crystal	symmetry	method	result
orthorhombic InMn₂O₅	Cmcm, #63	r2SCAN+U	elastic constant (C44) 88.0 GPa; elastic constant (C55) 60.7 GPa; elastic constant (C66) 34.5 GPa
AgAlGeS4	I-4	r²SCAN	elastic constant (C11) 59.3 GPa; elastic constant (C12) 21.8 GPa; elastic constant (C13) 37.1 GPa; elastic constant (C33) 57.2 GPa; elastic constant (C44) 26.6 GPa; elastic constant (C66) 22.1 GPa